PET-OMAD-S (machine-learned potential) run on hexagonal YHf2B6 (space group P6/mmm) finished: mean atomic volume = 10 Å^3/atom